Simulation summary

compound, space group, theory, incompressibility [GPa]
C11H11N3O4, #2, r2SCAN+rVV10, 18